| Crystal | Space group | Theory | Unit cell volume [Å³] | Number of atoms in the cell |
|---|---|---|---|---|
| Sr7CaHf8O24 (strontium calcium hafnium oxide) | #221 | DFT (PBE) | 565.1 | 40 |